DFT results

tetragonal Al2SnZnMg in I4mm by PET-OMAD-S (machine-learned potential) → lowest optical phonon at the zone centre (negative if imaginary) 50.05 cm⁻¹
trigonal Pb3MgS4 in P3m1 by vdW-DF-cx → lowest optical phonon at the zone centre (negative if imaginary) -29.52 cm⁻¹
monoclinic Sr3Ba3P3ICl2 in Cm, under biaxial strain of -1.2% in the (001) plane by DFT (r2SCAN) → lowest optical phonon at the zone centre (negative if imaginary) 60.17 cm⁻¹
ZnMn2SnO6 in R3 by DFT (PBEsol) → lowest optical phonon at the zone centre (negative if imaginary) 114.8 cm⁻¹
Fe8In in I4/mmm by DFT (r2SCAN) → lowest optical phonon at the zone centre (negative if imaginary) 81.13 cm⁻¹
tetragonal GaNi2Pd in P4/mmm, in the PdNi2Al lattice by hybrid DFT (HSE06) → lowest optical phonon at the zone centre (negative if imaginary) 115.0 cm⁻¹
Ga2TeS in P-3m1 by DFT-LDA → lowest optical phonon at the zone centre (negative if imaginary) 22.56 cm⁻¹
tetragonal SbSeO in I4/mmm by DFT (r2SCAN) (remark: doubtful: two programs disagree under PBEsol) → lowest optical phonon at the zone centre (negative if imaginary) -114.6 cm⁻¹
rhombohedral Hg4S3Te in R3m by PET-OMAD-S (machine-learned potential) → lowest optical phonon at the zone centre (negative if imaginary) 15.20 cm⁻¹
trigonal V2Ta2CN in P3m1 by DFT (PBEsol) → lowest optical phonon at the zone centre (negative if imaginary) 75.82 cm⁻¹, resistivity from phonons at 300 K (in the basal plane) 23.20 μΩ cm, resistivity from phonons at 300 K (along c) 20.18 μΩ cm, electron-phonon coupling constant λ 0.369, electrons' mean free path at 300 K 6.444 nm
monoclinic Nb2Ca3O8 in C2/m by DFT (r2SCAN) → lowest optical phonon at the zone centre (negative if imaginary) 55.77 cm⁻¹, mean electronic relative permittivity 3.310, long-wavelength refractive index (mean over directions) 1.819
monoclinic Y2C3N6 in C2/m, under biaxial strain of -4.5% in the (001) plane, other dimensions fixed by PET-OMAD-S (machine-learned potential) → lowest optical phonon at the zone centre (negative if imaginary) 113.4 cm⁻¹
CaMgScIn in F-43m by hybrid DFT (HSE06) → lowest optical phonon at the zone centre (negative if imaginary) 125.3 cm⁻¹
HfZrMoGa in P4mm by hybrid DFT (HSE06) → lowest optical phonon at the zone centre (negative if imaginary) 95.66 cm⁻¹
HfAuAl in F-43m by DFT (r2SCAN) → lowest optical phonon at the zone centre (negative if imaginary) 163.3 cm⁻¹, mean lattice thermal conductivity at 300 K 30.27 W/(m K), mean lattice thermal conductivity at 300 K with a single isotope of each element 30.52 W/(m K)
SnSi2 in I-4m2 by DFT (r2SCAN) → lowest optical phonon at the zone centre (negative if imaginary) 70.00 cm⁻¹
tetragonal CrCu2S4 in I-42m, under 2 GPa pressure by rVV10 → lowest optical phonon at the zone centre (negative if imaginary) 91.36 cm⁻¹
tetragonal Ni2LaSi2 in I4/mmm by CHGNet 0.3.0 (machine-learned potential) → lowest optical phonon at the zone centre (negative if imaginary) 62.00 cm⁻¹
orthorhombic Sc3As2S in Immm, under 20 GPa pressure by PET-MAD-S 1.6 (machine-learned potential) → lowest optical phonon at the zone centre (negative if imaginary) 94.85 cm⁻¹
tetragonal Al2AgAu in P4/mmm by EAM (force field) → lowest optical phonon at the zone centre (negative if imaginary) 81.69 cm⁻¹
monoclinic In3Hg3As2PSe3 in Cm, under biaxial strain of +1.5% in the (010) plane by PET-MAD-S 1.6 (machine-learned potential) → lowest optical phonon at the zone centre (negative if imaginary) 28.47 cm⁻¹
Rb2LuGaBr6 in R-3 by DFT (r2SCAN) → lowest optical phonon at the zone centre (negative if imaginary) 11.39 cm⁻¹, mean electronic relative permittivity 3.326, long-wavelength refractive index (mean over directions) 1.824, birefringence (extraordinary less ordinary index) -0.034
orthorhombic NbTaLi2O6 in Amm2, under biaxial strain of +0.5% in the (001) plane by DFT (r2SCAN) → lowest optical phonon at the zone centre (negative if imaginary) 64.75 cm⁻¹, mean lattice thermal conductivity at 300 K 4.710 W/(m K), mean lattice thermal conductivity at 300 K with a single isotope of each element 4.754 W/(m K)
tetragonal WS in I41md, in the NbS lattice by DFT (r2SCAN) → lowest optical phonon at the zone centre (negative if imaginary) -34.42 cm⁻¹